{"formula": "Zr₄Nb₃", "sg": "I4/mmm, no. 139", "xc": "r2SCAN+SOC", "unit-cell volume (Z = 2) [Å³]": 289.3, "volume per atom [Å³]": 20.67}
{"formula": "TiNiSi₄", "sg": "Amm2, no. 38", "xc": "GGA-PBEsol", "cell volume (12 atoms) [Å³]": 156.9}
{"formula": "TlCuTe", "sg": "Pnma", "xc": "r²SCAN", "unit-cell volume (Z = 4) [Å³]": 331.2}
{"formula": "Mg₂SnGeAs₄", "sg": "I4̄, no. 82", "xc": "HSE", "unit-cell volume [Å³]": 418.9, "number of formula units Z": 2, "volume per atom [Å³]": 26.18}
{"formula": "NaLuO₂", "sg": "I4₁/amd, no. 141", "xc": "r2SCAN+rVV10", "cell volume (16 atoms) [Å³]": 200.6}
{"formula": "TiPt2", "sg": "Immm", "xc": "PET-MAD-S 1.6 (machine-learned potential)", "unit cell volume (6 atoms) [Å³]": 92.05, "volume per atom [Å³]": 15.34}
{"formula": "Sr2GeTiO6", "sg": "P-3m1", "xc": "GGA-PBEsol", "unit-cell volume [Å³]": 128.9, "number of atoms in the cell": 10, "volume per atom [Å³]": 12.89}
{"formula": "Cu2FeSiS4", "sg": "I-42m", "xc": "GGA-PBEsol", "remark": "not the ground state", "unit-cell volume (Z = 2) [Å³]": 275.7}
{"formula": "CsRbCa2Sb2", "sg": "P4mm", "xc": "optB88-vdW", "cell volume [Å³]": 252.8, "number of atoms in the cell": 6, "volume per atom [Å³]": 42.13}
{"formula": "Ga5PNAs2Sb", "sg": "Cm", "xc": "GGA-PBEsol", "conventional cell volume (20 atoms) [Å³]": 408.2}
{"formula": "Ti₂NiPtGe₂", "sg": "P4̄m2, no. 115", "xc": "SevenNet-0 (machine-learned potential)", "conventional cell volume [Å³]": 99.63, "number of formula units Z": 1}
{"formula": "TlBi₈In₂RhTa₄O₂₈", "sg": "P1, no. 1", "xc": "HSE", "cell volume V [Å³]": 633.2, "number of formula units Z": 1}
{"formula": "Ti₂CS MAX phase", "xc": "revPBE", "conventional cell volume (8 atoms) [Å³]": 101.6, "volume per atom [Å³]": 12.70}
{"formula": "Mg₂STe", "sg": "Cm, no. 8", "xc": "SevenNet-l3i5 (machine-learned potential)", "unit cell volume [Å³]": 453.6, "number of formula units Z": 4, "volume per atom [Å³]": 28.35}
{"formula": "ordered Sn₀.₅Ge₀.₅", "sg": "P6₃mc, no. 186", "xc": "optB88-vdW", "cell volume V (4 atoms) [Å³]": 118.9}
{"formula": "Hf₃Zn₂In", "sg": "P4/mmm, no. 123", "xc": "HSE12s", "cell volume (Z = 1) [Å³]": 116.5}
{"formula": "PbZnTe₂", "sg": "R3̄m, no. 166", "xc": "GGA-PBE", "unit cell volume (hexagonal axes, 12 atoms) [Å³]": 355.8, "volume per atom [Å³]": 29.65}
{"formula": "Zr₂CoCu", "sg": "Amm2, no. 38", "xc": "r²SCAN", "cell volume [Å³]": 136.1, "number of formula units Z": 2}
{"formula": "LaCuOTe", "sg": "P4/nmm, no. 129", "xc": "r2SCAN+D4", "volume of the unit cell (8 atoms) [Å³]": 161.5, "volume per atom [Å³]": 20.19}
{"formula": "ScRu₅Al₄", "sg": "P4/mmm, no. 123", "xc": "r²SCAN", "volume of the conventional unit cell (Z = 1) [Å³]": 138.8}
{"formula": "Al₃GaP₂As₂", "sg": "P1̄, no. 2", "xc": "r²SCAN", "unit-cell volume [Å³]": 356.0, "number of formula units Z": 2}
{"formula": "Ca3Ag3AsP2", "sg": "P-62m", "xc": "r²SCAN", "volume of the unit cell [Å³]": 367.2, "number of atoms in the cell": 18, "volume per atom [Å³]": 20.40}
{"formula": "matlockite-type BaFBr", "sg": "P4/nmm", "xc": "PET-OMat-S+D3(BJ) (machine-learned potential)", "unit-cell volume [Å³]": 153.6, "number of atoms in the cell": 6, "volume per atom [Å³]": 25.60}
{"formula": "RhIr3B", "sg": "P3m1", "xc": "r²SCAN", "conventional cell volume (Z = 1) [Å³]": 63.30, "volume per atom [Å³]": 12.66}
{"formula": "AgInSn₂S₆", "sg": "C2/m, no. 12", "xc": "r²SCAN", "cell volume [Å³]": 466.2, "number of formula units Z": 2}
{"formula": "δ′-LiAl₃", "sg": "Pm3̄m, no. 221", "xc": "LDA", "unit cell volume [Å³]": 62.64, "number of atoms in the cell": 4, "volume per atom [Å³]": 15.66}
{"formula": "ZrCuGe", "sg": "P6̄2m, no. 189", "xc": "r²SCAN", "unit cell volume [Å³]": 146.0, "number of formula units Z": 3, "volume per atom [Å³]": 16.23}
{"formula": "C₁₂H₁₂Br₂Cl₂CuN₂", "sg": "P1̄, no. 2", "xc": "PET-OMat-S+D3(BJ) (machine-learned potential)", "conventional cell volume [Å³]": 372.3, "number of formula units Z": 1, "volume per atom [Å³]": 12.01}
{"formula": "InAlN₂", "sg": "Pna2₁, no. 33", "xc": "r²SCAN", "unit cell volume [Å³]": 203.5, "number of formula units Z": 4}
{"formula": "AgMgF₅", "sg": "C2/c, no. 15", "xc": "r²SCAN", "unit-cell volume (Z = 4) [Å³]": 373.8}
{"formula": "ZrMoSi₂C₄", "sg": "P3m1, no. 156", "xc": "GGA-PBEsol", "volume of the conventional unit cell [Å³]": 98.50, "number of formula units Z": 1}
{"formula": "HgSiF₆", "sg": "R3̄, no. 148", "xc": "r²SCAN", "unit cell volume (hexagonal axes, 24 atoms) [Å³]": 299.0}